{"formula": "amorphous Ta2O5", "case": "S on Ta's site, mean over sites", "xc": "HSE06 hybrid DFT", "remark": "this method failed its lab check; a learned potential made the glass", "transition level above valence band (+1/0) [eV]": 4.32, "transition level below conduction band (+1/0) [eV]": 0.57, "transition level above valence band (0/-1) [eV]": 1.70, "transition level below conduction band (0/-1) [eV]": 3.18, "transition level above valence band (+1/-1) [eV]": 3.01, "transition level below conduction band (+1/-1) [eV]": 1.88}
{"formula": "AlN", "case": "Au interstitial", "xc": "HSE06 hybrid DFT", "remark": "further charges may be stable", "transition level above valence band (+3/+1) [eV]": 0.32, "transition level below conduction band (+3/+1) [eV]": 5.28, "transition level above valence band (+1/-1) [eV]": 4.23, "transition level below conduction band (+1/-1) [eV]": 1.37}
{"formula": "ferroelectric LiNbO₃", "sg": "R3c", "case": "substitutional Y on the Nb site", "xc": "r2SCAN with HSE06 band edges", "remark": "further charges may be stable", "transition level above valence band (+4/+2) [eV]": 1.09, "transition level below conduction band (+4/+2) [eV]": 3.94, "transition level above valence band (+2/-2) [eV]": 1.32, "transition level below conduction band (+2/-2) [eV]": 3.71}
{"formula": "rutile SnO₂", "sg": "P4₂/mnm", "case": "substitutional Cr on the Sn site", "xc": "r2SCAN with HSE06 band edges", "transition level above valence band (+2/+1) [eV]": 0.16, "transition level below conduction band (+2/+1) [eV]": 2.68, "transition level above valence band (+1/0) [eV]": 1.16, "transition level below conduction band (+1/0) [eV]": 1.68, "transition level above valence band (0/-1) [eV]": 2.21, "transition level below conduction band (0/-1) [eV]": 0.63}